formula & symmetry & case & theory & density of states within about 0.4 eV of the Fermi energy [states/eV per atom] \\
\hline
ZnY$_{6}$Te$_{3}$S$_{2}$ & C2/m & I on the Te site (site 1 of 2), 1 in every 9 substituted & DFT-PBEsol & 0.460 \\
SrPtGa6 & P4/mmm & - & WC & 0.289 \\
Zn$_{2}$Au$_{8}$ScHf & P$\bar{1}$ & 3 GPa & DFT-r2SCAN & 0.321 \\
In$_{2}$Zn$_{2}$Au$_{4}$Ca$_{3}$ & P$\bar{3}$m1 & neutral Zn self-interstitial, calculated in a cell of 33 atoms & SG4 & 0.441 \\